Computed values

Crystal	Space group	Functional	Remark	Result	measured
bcc Na	-	DFT (r2SCAN)	metallic, and in good metals electrons carry most of the heat	κ_e (Wiedemann–Franz, 300 K) 240 W/mK; Pugh ratio (K/G) 2.65; longitudinal sound velocity v_L 3.38 km s⁻¹; transverse wave speed c_T 1.70 km s⁻¹; average sound velocity 1.90 km s⁻¹; Debye temperature θ_D 169 K; minimum lattice contribution to the thermal conductivity 0.34 W/mK	longitudinal speed of sound = 3310 m/s (bcc), transverse speed of sound = 1620 m/s, or 1.62 km/s, Debye temperature = 158 K (bcc)
Ta4AuC2P	P-6m2, hexagonal	DFT (r2SCAN)	metallic, and in good metals electrons carry most of the heat	κ_e (Wiedemann–Franz, 300 K) 23 W/mK; Pugh ratio (K/G) 1.95; longitudinal sound velocity v_L 5.32 km s⁻¹; transverse wave speed c_T 2.93 km s⁻¹; average sound velocity 3.27 km s⁻¹; Debye temperature θ_D 402 K; minimum lattice contribution to the thermal conductivity 1.1 W/mK	-
ZrReSi	P-62m, hexagonal	DFT (r2SCAN)	metallic, and in good metals electrons carry most of the heat	κ_e (Wiedemann–Franz, 300 K) 16 W/mK; Pugh ratio (K/G) 1.59; longitudinal sound velocity v_L 6.21 km s⁻¹; transverse wave speed c_T 3.63 km s⁻¹; average sound velocity 4.03 km s⁻¹; Debye temperature θ_D 476 K; minimum lattice contribution to the thermal conductivity 1.2 W/mK	-
ZrAgZnSn	Pmmm, orthorhombic	DFT (r2SCAN)	metallic, and in good metals electrons carry most of the heat	κ_e (Wiedemann–Franz, 300 K) 46 W/mK; Pugh ratio (K/G) 1.93; longitudinal sound velocity v_L 4.60 km s⁻¹; transverse wave speed c_T 2.55 km s⁻¹; average sound velocity 2.84 km s⁻¹; Debye temperature θ_D 316 K; minimum lattice contribution to the thermal conductivity 0.76 W/mK	-
Sc4S3	Cmmm, orthorhombic	DFT (r2SCAN)	metallic, and in good metals electrons carry most of the heat	κ_e (Wiedemann–Franz, 300 K) 15 W/mK; Pugh ratio (K/G) 1.71; longitudinal sound velocity v_L 6.95 km s⁻¹; transverse wave speed c_T 3.98 km s⁻¹; average sound velocity 4.42 km s⁻¹; Debye temperature θ_D 492 K; minimum lattice contribution to the thermal conductivity 1.2 W/mK	-
Zr3GaO	Cmcm, orthorhombic	DFT (r2SCAN)	metallic, and in good metals electrons carry most of the heat	κ_e (Wiedemann–Franz, 300 K) 18 W/mK; Pugh ratio (K/G) 1.97; longitudinal sound velocity v_L 6.03 km s⁻¹; transverse wave speed c_T 3.32 km s⁻¹; average sound velocity 3.70 km s⁻¹; Debye temperature θ_D 428 K; minimum lattice contribution to the thermal conductivity 1.1 W/mK	-
LaRhPdAu	Pmmm, orthorhombic	DFT (r2SCAN)	metallic, and in good metals electrons carry most of the heat	κ_e (Wiedemann–Franz, 300 K) 54 W/mK; Pugh ratio (K/G) 2.81; longitudinal sound velocity v_L 3.92 km s⁻¹; transverse wave speed c_T 1.92 km s⁻¹; average sound velocity 2.16 km s⁻¹; Debye temperature θ_D 242 K; minimum lattice contribution to the thermal conductivity 0.61 W/mK	-
Co3Pt5	P4/mmm, tetragonal	DFT (r2SCAN)	metallic, and in good metals electrons carry most of the heat	carrier thermal conductivity LσT at 300 K calculated with PBEsol 160 W/mK; Pugh ratio (K/G) 2.43; longitudinal sound velocity v_L 4.63 km s⁻¹; transverse wave speed c_T 2.39 km s⁻¹; average sound velocity 2.67 km s⁻¹; Debye temperature θ_D 331 K; minimum lattice contribution to the thermal conductivity 0.91 W/mK	-